PBEsol run on CuSr6N [C2/m, no. 12], lattice parameters set to Sr6AuN values (remark: without LO-TO splitting) finished: ω_max(Γ) = 242 cm⁻¹
r2SCAN+rVV10 shifted to the HSE06 gap run on hexagonal BaBr2 finished: refractive index perpendicular to the c axis at 589 nm = 1.93, refractive index nc at 589 nm = 1.90; vs experimental value: BaBr2 (Pnma): refractive index = 1.75 (single value); BaBr2 (orthorhombic, Pnma): refractive index = 1.75 (at 589 nm)